{"formula": "half-Heusler ZrCoSb", "sg": "F-43m", "xc": "r2SCAN+D4", "theoretical smallest valence-to-conduction band separation at the same k-point [eV]": 1.97}
{"formula": "Nb2Ru", "sg": "P-3m1", "case": "at 8 GPa", "xc": "optB88-vdW", "cell volume per atom [Å³ per atom]": 16}
{"formula": "monoclinic Ru2Rh", "sg": "Cm", "xc": "r²SCAN", "Drude plasma energy ħΩ_p [eV]": 6.86, "square root of the mean-square Fermi velocity [×10⁵ m/s]": 5.42, "resistivity–mean free path product (ρλ) [×10⁻¹⁶ Ω m²]": 5.99, "lowest free-carrier plasma energy [eV]": 6.22, "ħω_p (max) [eV]": 7.67, "resistivity scaling figure of merit ρλ for the best axis [×10⁻¹⁶ Ω m²]": 4.88}
{"formula": "rhombohedral Y8ZnAs3Te4", "sg": "R-3m", "xc": "r2SCAN+rVV10", "mean Y Bader volume [Å³]": 16.6, "mean Zn Bader volume [Å³]": 33.2, "mean As Bader volume [Å³]": 34.3, "mean Te Bader volume [Å³]": 40.0}
{"formula": "orthorhombic BaSrSi", "sg": "Pnma", "xc": "r²SCAN", "Si a-axis RMS displacement at 298 K [Å]": 0.143, "b-axis RMS displacement of Si at 298 K [Å]": 0.133, "rms thermal displacement of Si atoms parallel to c at 298 K [Å]": 0.126}
{"formula": "rhombohedral Ag6CrF12", "sg": "R-3", "xc": "r²SCAN", "bulk modulus K [GPa]": 67}
{"formula": "tetragonal LaY3Co8P8", "sg": "P4/mmm", "xc": "r²SCAN", "density of states at the Fermi level [per eV per atom]": 0.36}
{"formula": "RhSb–InGaP2(001) interface", "xc": "r2SCAN with HSE06 band edges", "remark": "this method failed its lab check", "Schottky barrier Φ_n [eV]": 0.93, "Schottky barrier Φ_p [eV]": 0.80}
{"formula": "orthorhombic CoVO4", "sg": "Cmcm", "xc": "r2SCAN+U", "shear modulus μ [GPa]": 73.4, "E-modulus [GPa]": 183, "Poisson's ratio": 0.25, "crystal density [g cm⁻³]": 4.52, "incompressibility K [GPa]": 118, "A_U": 0.31}
{"formula": "tetragonal SrCo4Si6", "sg": "I-42m", "xc": "r²SCAN", "average interband ε₂ between 800 and 2500 nm": 11}
{"formula": "tetragonal Cs4Na3LiSe4", "sg": "I-42m", "xc": "r²SCAN", "mean clamped-ion dielectric constant": 3.807, "long-wavelength refractive index n_∞ averaged over polarisation directions": 1.951, "birefringence n_∥ − n_⊥ relative to the optic axis": -0.019}
{"formula": "Ca3UN4", "sg": "P2/c", "xc": "r²SCAN", "energy above the convex hull [meV atom⁻¹]": 0.0, "cohesive energy [eV per atom]": 5.37, "crystal density [g cm⁻³]": 5.80, "E_form (SOC) [eV per atom]": -1.538}